DFT results

* NaPtI4 in C2/m, monoclinic: r²SCAN+rVV10 cell volume V (12 atoms) 400.6 Å³